Simulation summary

crystal, symmetry, method, result
Hf4Co7Ge6, Im-3m, DFT-LDA, unit-cell volume 452.1 Å³; number of atoms in the cell 34
MgSnO2, P4mm, DFT-LDA, unit-cell volume (4 atoms) 66.55 Å³